According to r2SCAN, Pb8Zn(BO3)6 (space group No. 148) has a B/G ratio of 3.65, a v_l of 3.02 km s⁻¹, a transverse wave speed c_T of 1.35 km s⁻¹, a mean sound velocity v_m of 1.53 km s⁻¹, a T_D of 186 K and a minimum phonon thermal conductivity of 0.53 W/(m·K).
According to r2SCAN+rVV10, C9H14Br2O2 (space group No. 2) has a B/G ratio of 1.65, a v_l of 3.20 km s⁻¹, a transverse wave speed c_T of 1.85 km s⁻¹, a mean sound velocity v_m of 2.06 km s⁻¹, a T_D of 288 K and a minimum phonon thermal conductivity of 0.85 W/(m·K).
At the r2SCAN level, Ca2Cu3ZnGe4 (space group No. 115) (remark: metallic, and in good metals electrons carry most of the heat) shows a B/G ratio of 2.30, a v_l of 4.72 km s⁻¹, a transverse wave speed c_T of 2.48 km s⁻¹, a mean sound velocity v_m of 2.77 km s⁻¹, a T_D of 317 K and a minimum phonon thermal conductivity of 0.80 W/(m·K).
At the r2SCAN+U level, CaMnF5 (space group No. 15) shows a B/G ratio of 2.85, a v_l of 5.96 km s⁻¹, a transverse wave speed c_T of 2.92 km s⁻¹, a mean sound velocity v_m of 3.28 km s⁻¹, a T_D of 400 K and a minimum phonon thermal conductivity of 1.1 W/(m·K).
At the r2SCAN level, MnCu4Al (space group Cmmm) (remark: metallic, and in good metals electrons carry most of the heat) shows a B/G ratio of 3.14, a v_l of 5.16 km s⁻¹, a transverse wave speed c_T of 2.44 km s⁻¹, a mean sound velocity v_m of 2.75 km s⁻¹, a T_D of 354 K and a minimum phonon thermal conductivity of 1.0 W/(m·K).
According to r2SCAN, VMnFeGe (space group F-43m) has a B/G ratio of 1.76, a v_l of 7.29 km s⁻¹, a transverse wave speed c_T of 4.14 km s⁻¹, a mean sound velocity v_m of 4.61 km s⁻¹, a T_D of 609 K and a minimum phonon thermal conductivity of 1.7 W/(m·K).
At the r2SCAN+U level, PbVO3 (space group P4mm) shows a B/G ratio of 1.45, a v_l of 4.10 km s⁻¹, a transverse wave speed c_T of 2.46 km s⁻¹, a mean sound velocity v_m of 2.72 km s⁻¹, a T_D of 338 K and a minimum phonon thermal conductivity of 0.88 W/(m·K).
At the r2SCAN+rVV10 level, C8H40N4O16P4 (space group No. 14) shows a B/G ratio of 1.78, a v_l of 4.84 km s⁻¹, a transverse wave speed c_T of 2.74 km s⁻¹, a mean sound velocity v_m of 3.05 km s⁻¹, a T_D of 453 K and a minimum phonon thermal conductivity of 1.4 W/(m·K).